NaBa$_{2}$Au$_{3}$ intermetallic (space group P-3m1) was studied in r2SCAN, where its volumetric mass density equals 8.32 g/cm³, its signed distance to the hull of all other phases (positive above) equals 38 meV atom⁻¹, its atomization energy per atom equals 3.20 eV atom⁻¹ and its total DOS at the Fermi energy equals 0.65 per eV per atom.